{"compound": "Au5Ag", "space_group": "P4/mmm", "method": "DFT (PBEsol)", "cell volume V [Å³]": 101.6, "number of atoms in the cell": 6}
{"compound": "Sr3LaMnCrO8", "space_group": "Amm2", "method": "r²SCAN+U", "cell volume V (28 atoms) [Å³]": 365.4}
{"compound": "Al2AsP", "space_group": "R3m", "method": "r2SCAN meta-GGA", "cell volume V (hexagonal axes) [Å³]": 260.3, "number of formula units Z": 3, "volume per atom [Å³]": 21.69}
{"compound": "CaScBi", "space_group": "P4/nmm", "method": "r2SCAN meta-GGA", "cell volume V [Å³]": 172.7, "number of formula units Z": 2, "volume per atom [Å³]": 28.78}
{"compound": "Y2InGa2N5", "space_group": "I4mm", "method": "OFR2", "cell volume V (20 atoms) [Å³]": 247.0}
{"compound": "BiSbSe2Te", "space_group": "C2/m", "method": "PBE+D3(BJ)", "cell volume V (Z = 4) [Å³]": 577.1}
{"compound": "Ti3N2S2", "space_group": "R-3m", "method": "r2SCAN meta-GGA", "cell volume V (hexagonal axes, 21 atoms) [Å³]": 279.5, "volume per atom [Å³]": 13.31}
{"compound": "Nb3N", "space_group": "Pnma", "method": "r2SCAN meta-GGA", "cell volume V [Å³]": 242.0, "number of atoms in the cell": 16}
{"compound": "Zr30RuSn18Si5", "space_group": "R-3m", "method": "r2SCAN meta-GGA", "cell volume V (hexagonal axes, 162 atoms) [Å³]": 3452}
{"compound": "MgZn4Te4S", "space_group": "I-4", "method": "DFT (PBEsol)", "cell volume V [Å³]": 536.8, "number of formula units Z": 2}
{"compound": "Mo6O", "space_group": "P-31m", "method": "CHGNet 0.3.0 (machine-learned potential)", "cell volume V [Å³]": 107.8, "number of formula units Z": 1}
{"compound": "UWN4", "space_group": "P4/mmm", "method": "HSE06 hybrid DFT", "cell volume V [Å³]": 64.12, "number of atoms in the cell": 6, "volume per atom [Å³]": 10.69}